When Sr6BiFe(BO3)6 (R-3) is calculated with r²SCAN + spin-orbit coupling, the spin magnetisation is 0.15 T.

When Y2VZnN (P4/mmm) is calculated with r²SCAN + spin-orbit coupling, the spin magnetisation is 0.29 T.

When MoNi2Rh2 (C2/m) is calculated with r²SCAN + spin-orbit coupling, the spin magnetisation is 0.16 T.

We ran r²SCAN + spin-orbit coupling on Mn4CoRu (Cmmm) and found that its spin magnetisation is 0.12 T.